DFT results

| compound | symmetry | method | magnetic moment [μB per atom] |
|---|---|---|---|
| monoclinic Ti₃O₅ | C2/m, No. 12 | r2SCAN+U | 0.00 |
| monoclinic TlUVO₆ | P2₁/c, No. 14 | r²SCAN | 0.00 |
| Sc2HBr3 | C2/m | r2SCAN+rVV10 | 0.17 |
| VSnNbS6 | R3 | TASK | 0.17 |